Ga1 S2 Se2 V1 (P2/m); PBE+D3(BJ); unit cell volume: 115.2 Å³; number of atoms in the cell: 6; volume per atom: 19.20 Å³
Ga1 In3 Se4 (Cm); PET-OMat-S+D3(BJ) (machine-learned potential); unit cell volume: 449.6 Å³; number of formula units Z: 2
ordered CdS0.6Se0.4 (R3m); GGA-PBE; unit cell volume (hexagonal axes, 30 atoms): 826.3 Å³
Li1 Pb1 Y1 (P-6m2); r²SCAN; volume of the unit cell (Z = 3): 216.0 Å³